Mg2TaN3 [Cmc21] by r²SCAN → ΔE relative to C2/c 51.45 meV atom⁻¹